Simulation summary

- ordered Zn0.5Mg0.5Se (P1, #1): r2SCAN meta-GGA harmonic average of the effective mass of holes over crystal directions 0.435 m_0, E − E(Pmc21 ordering) 2.312 meV/atom
- spinel ZnCo2O4, temperature: 300: Boltzmann equation in PET-MAD, on a structure that the potential relaxed and DFT didn't direction-averaged lattice thermal conductivity at 300 K from the phonon BTE with a machine-learning interatomic potential 54.72 W m⁻¹ K⁻¹, κ_ph at 300 K along the most thermally conductive direction, from the BTE using a machine learning potential (MLP) 54.72 W m⁻¹ K⁻¹, phonon thermal conductivity κ_ph in the direction where it is lowest, from the Boltzmann equation with an ML potential at 300 K 54.72 W m⁻¹ K⁻¹, κ_L,max/κ_L,min at 300 K (MLIP, BTE) 1.00, directionally averaged lattice thermal conductivity κ_L of the isotopically pure crystal at 300 K from the phonon BTE with an ML potential 56.88 W m⁻¹ K⁻¹, MLIP-predicted mean relative line width of the phonon modes at 300 K from the Peierls-Boltzmann equation 0.34 %
- CaPtGa (P63/mmc): r2SCAN meta-GGA density of states at the Fermi energy 0.60 per eV per atom
- Pt8ZnAl2 (C2/m): r2SCAN meta-GGA interband ε_2 at 0.5 eV 85, interband ε_2 at 0.75 eV 57, interband ε_2 at 1 eV 44, interband ε_2 at 1.25 eV 42, interband ε_2 at 1.5 eV 35, interband ε_2 at 2 eV 25
- Rh3In2Sn (P-3m1, #164): r2SCAN meta-GGA intensity reflection coefficient at 450 nm 43 %, intensity reflection coefficient at 550 nm 47 %, intensity reflection coefficient at 633 nm 46 %, intensity reflection coefficient at 650 nm 46 %
- Ba2ZnPtO6 (Fm-3m, #225): r2SCAN meta-GGA ħω_p 1.21 eV, square root of the mean-square Fermi velocity 1.67 ×10⁵ m/s, resistivity–mean free path product (ρλ) 62.4 ×10⁻¹⁶ Ω m², spin polarisation of the current -100 %
- LiNbIrGa (F-43m, #216): r2SCAN meta-GGA incompressibility 184 GPa
- HgTiVI6 (P312): r²SCAN+U+rVV10 average electron effective mass 3.10 m_0
- MgCoMnO4 (P2/m, #10): r²SCAN+U stiffness matrix element C11 249 GPa, stiffness matrix element C12 83.9 GPa, stiffness matrix element C13 79.7 GPa, stiffness matrix element C22 345 GPa, stiffness matrix element C23 64.8 GPa, stiffness matrix element C33 229 GPa
- BaAlRuO6 (P312, #149): r2SCAN meta-GGA mean combined spin moment of each Ru atom and the polarization it induces 1 μ_B
- CuCoFeF6 (P42nm): r²SCAN+U √⟨u_c²⟩ of Cu at 298 K 0.079 angstrom, u_rms,⊥c(Cu, 298 K) 0.103 angstrom, √⟨u_c²⟩ of Co at 298 K 0.079 angstrom, u_rms,⊥c(Co, 298 K) 0.100 angstrom, √⟨u_c²⟩ of Fe at 298 K 0.080 angstrom
- V3AlN (Cmcm, #63), lattice fixed to that of V3GaN: PBEsol+DMFT highest long-lived on-site d-electron moment in the paramagnetic (PM) phase 0.254 μ_B, maximum equal-time d-shell moment 1.869 μ_B, mass enhancement m*/m 1.366
- HP2-SiS2: r2SCAN meta-GGA root-mean-square displacement of Si along one axis at 0 K 0.051 angstrom, root-mean-square displacement of S along one axis at 0 K 0.057 angstrom
- CuInxB1−xS2 (x = 0.625) (I-42d, #122), random mixed crystal: HSE06 hybrid DFT computed E_gap with SO coupling 1.83 eV
- Zr3Ir2PdZn2Al (Amm2, #38): r2SCAN meta-GGA mean atomic volume 17.1 Å3/atom
- La2Pd2Ag (P4/mbm, #127): r2SCAN meta-GGA superconducting gap Δ 0.21 meV, spread in the pairing gap Δ 100 %, λ_L 72 nm, SC coherence length (ξ) 240 nm, electronic heat capacity coefficient renormalised by electron-phonon coupling 14 mJ/(K² mol of formula units), sum of the spin-up and spin-down DOS at the Fermi energy 0.77 per eV per atom